First-principles data

* RuFeO₃F₂ in Cc, no. 9: r2SCAN conventional cell volume 305.2 Å³, number of atoms in the cell 28
* VSb₂Se₇ in P1̄, no. 2: r2SCAN+rVV10 conventional cell volume 581.0 Å³, number of atoms in the cell 20, volume per atom 29.05 Å³
* Pb₃Sn₃C₄Ge₂ in P3m1, no. 156: LDA conventional cell volume 249.2 Å³, number of atoms in the cell 12
* In₂BP₂As in Imm2, no. 44: PBEsol conventional cell volume 249.2 Å³, number of formula units Z 2